First-principles data

| crystal | symmetry | method | result |
|---|---|---|---|
| Sr2PH | P21/c, no. 14 | r2SCAN | E_above_hull 0.0 meV/atom; crystal binding energy relative to isolated atoms 3.39 eV per atom; density ρ 3.46 g/cc |
| Cs4TlPu3O12 | C2/m | r2SCAN | E_above_hull 31 meV/atom; crystal binding energy relative to isolated atoms 4.77 eV per atom; density ρ 7.67 g/cc; formation enthalpy with spin-orbit coupling -2.395 eV per atom |
| LiGdO2 | Pnma | r2SCAN | E_above_hull 0.0 meV/atom; crystal binding energy relative to isolated atoms 5.89 eV per atom; density ρ 6.30 g/cc |
| Zn2CuCs3F9 | C2/m, no. 12 | r2SCAN+U | E_above_hull 43 meV/atom; density ρ 5.37 g/cc |